Computed values

Calculations on Ga₂Hf₂N in P4/nmm with r2SCAN yield a maximum atomic magnetic moment μ_max of 0.20 μB, a magnetisation μ_0M of 0.00 T, a magnitude of the spin polarization at the Fermi level of 0.00 % and an energy advantage of parallel spin alignment over the best alternative arrangement of -25 meV per magnetic atom.